First-principles data

CuInSrS<sub>3</sub> (space group Cmcm) / LDA / conventional cell volume (Z = 4) 467.8 Å³
Al<sub>6</sub>CuRh (space group P-6m2) / PET-OMat-S (machine-learned potential) / unit cell volume (8 atoms) 125.1 Å³
ScNaCs<sub>2</sub>Cl<sub>6</sub> (space group R-3m) / r²SCAN+rVV10 / volume of the unit cell (hexagonal axes, Z = 6) 1724 Å³
SnRhTe (space group P2<sub>1</sub>/c) / r2SCAN / unit cell volume 271.6 Å³ / number of formula units Z 4
MnCaO<sub>2</sub> (space group P4/mmm) / r2SCAN (remark: not the ground state) / cell volume 48.55 Å³ / number of formula units Z 1
Y<sub>2</sub>LaB<sub>6</sub> (space group R-3m) / r²SCAN-L / volume of the unit cell (hexagonal axes) 348.1 Å³ / number of formula units Z 3
TaTi<sub>3</sub>N (space group Pm-3m) / r2SCAN / cell volume V (5 atoms) 72.13 Å³
PtFe<sub>6</sub>Ge (space group P4/mmm) / PBE / cell volume (8 atoms) 99.70 Å³ / volume per atom 12.46 Å³
Nb<sub>3</sub>LiO<sub>8</sub> (space group P2<sub>1</sub>/c) / r²SCAN+rVV10 / conventional cell volume 543.4 Å³ / number of formula units Z 4 / volume per atom 11.32 Å³
Y2HfSiO7 (space group Cm) / SevenNet-0 (machine-learned potential) / unit cell volume (22 atoms) 327.4 Å³
SnGe<sub>12</sub>C<sub>3</sub> (space group Pm) / PBEsol / unit cell volume 303.5 Å³ / number of atoms in the cell 16
NOPF<sub>6</sub> (space group P1) / HSE06+D3 / conventional cell volume (9 atoms) 111.2 Å³
cubic antiperovskite AlLa<sub>3</sub>N / SCAN / cell volume 131.4 Å³ / number of formula units Z 1
ZnSc<sub>2</sub>N (space group Cmcm) / r2SCAN / unit-cell volume 240.8 Å³ / number of atoms in the cell 16
ScKTe<sub>2</sub> (space group R-3m) / r2SCAN / cell volume (hexagonal axes) 391.1 Å³ / number of formula units Z 3
In<sub>3</sub>MgIr (space group Pm-3m) / r2SCAN / volume of the conventional unit cell (5 atoms) 137.9 Å³